r2SCAN + SOC predicts that electron carriers in WSc$_2$O$_6$ [#150] has a S at carrier concentration 1e+18 cm⁻³ and T = 300 K of -598 μV/K, a S at carrier concentration 1e+19 cm⁻³ and T = 300 K of -399 μV/K, a S at carrier concentration 1e+20 cm⁻³ and T = 300 K of -204 μV/K and a S at carrier concentration 1e+21 cm⁻³ and T = 300 K of -39 μV/K.

r2SCAN + SOC predicts that holes in LaPdSb [P63/mmc] (remark: The undoped crystal's own electrons and holes change the coefficient by 10 μV/K or more up to 10²⁰ per cm³ at 300 K, up to 10²⁰ at 600 K and up to 10²⁰ at 900 K, and the second set's often at heavier doping and lower temperature too. Those values, of which some even have their sign reversed, hang on the overlap, and on giving electrons and holes the same relaxation time) has a S at carrier concentration 1e+18 cm⁻³ and T = 300 K of -16 μV/K and a S at carrier concentration 1e+19 cm⁻³ and T = 300 K of -14 μV/K.

HSE06 + SOC predicts that hole transport in Pd$_2$Ni$_2$TiZrHfAs$_4$ [#6] has a S at carrier concentration 1e+18 cm⁻³ and T = 300 K of 0 μV/K, a S at carrier concentration 1e+19 cm⁻³ and T = 300 K of 1 μV/K, a S at carrier concentration 1e+20 cm⁻³ and T = 300 K of 9 μV/K and a S at carrier concentration 1e+21 cm⁻³ and T = 300 K of 32 μV/K.

HSE06 + SOC predicts that electron carriers in CsBrF$_6$ [#148] (remark: The electrons are so heavy that they may hop rather than move in bands, which the calculation assumes) has a S at carrier concentration 1e+18 cm⁻³ and T = 300 K of -773 μV/K, a S at carrier concentration 1e+19 cm⁻³ and T = 300 K of -574 μV/K, a S at carrier concentration 1e+20 cm⁻³ and T = 300 K of -376 μV/K and a S at carrier concentration 1e+21 cm⁻³ and T = 300 K of -180 μV/K.